DFT results

1. Cs3STe2 (space group P-62m): r2SCAN+rVV10 unit cell volume 570.7 Å³, number of formula units Z 2
2. CaF2 (space group Fm-3m): PBEsol unit cell volume (12 atoms) 159.3 Å³
3. Zr6CN5 (space group R32): r2SCAN+rVV10 unit-cell volume (hexagonal axes) 448.2 Å³, number of atoms in the cell 36, volume per atom 12.45 Å³
4. Ti4Ag9C3 (space group R-3m): r²SCAN volume of the unit cell (hexagonal axes, 48 atoms) 720.5 Å³